{"compound": "As3BaCuU", "space_group": "Cmcm, #63", "method": "r²SCAN+rVV10", "number of 5p electrons per barium atom in filled states": 6.0, "occupied Ba 5p band center relative to the valence band maximum [eV]": -13.31, "number of 6d electrons per uranium atom in filled states": 3.1, "number of 5f electrons per uranium atom in filled states": 2.8, "occupied U 5f band center relative to the valence band maximum [eV]": -0.99, "number of 3d electrons per copper atom in filled states": 9.7}
{"compound": "Fe4Pt5Zn", "space_group": "P4/mmm, #123", "method": "r2SCAN", "number of 3d electrons per iron atom in filled states": 6.5, "centre of gravity of the occupied Fe 3d states with respect to the Fermi energy [eV]": -3.36, "number of 5d electrons per platinum atom in filled states": 9.1, "centre of gravity of the occupied Pt 5d states with respect to the Fermi energy [eV]": -3.75, "number of 3d electrons per zinc atom in filled states": 10, "centre of gravity of the occupied Zn 3d states with respect to the Fermi energy [eV]": -7.51}